Within DFT-HSE06, AuB3 (No. 187) is found to have a cell volume V (4 atoms) of 37.37 Å³.

Within DFT (LDA), Co3Ni4Si4 (No. 156) is found to have a unit cell volume (11 atoms) of 118.0 Å³.

Within AM05, SrTiO3 (No. 160) is found to have a volume of the conventional unit cell (hexagonal axes, 15 atoms) of 178.7 Å³.

Within DFT-r2SCAN, SrCoGaO6 (P-31m) is found to have a cell volume V (Z = 2) of 229.9 Å³ and a volume per atom of 12.77 Å³.